Simulation summary

compound	functional	result
Pd₃Cu on Rh/Pt(111) with an applied strain of +1.5%	RPBE	εd -1.91 eV
Ir(111) at +1.8% strain, 180 °C	VASP (RPBE)	εd -2.04 eV; lowest second-layer exchange energy 0.00 eV; energy of adsorption of CO on the surface -1.66 eV; stretching frequency ν(M–CO) at the on-top site 512 1/cm; stretching frequency ν(C–O) for top-site CO 2056 1/cm
Pd₃Au/Ir(111) (ε = +1%)	VASP (RPBE)	εd -1.96 eV; lowest second-layer exchange energy 1.00 eV; height of OH above the scaling line 0.09 eV; overpotential for ORR 0.627 V
Rh(111) (T = 100 °C)	VASP (RPBE)	εd -1.76 eV; lowest second-layer exchange energy 0.00 eV; stretching frequency ν(C–O) for top-site CO 2037 1/cm; desorption temp. 450 K; surface coverage of adsorbed CO 0.71 ML